* ReRu2Al3Ge2 [P4/mmm]: r2SCAN shear elastic modulus 136 GPa, E-modulus 334 GPa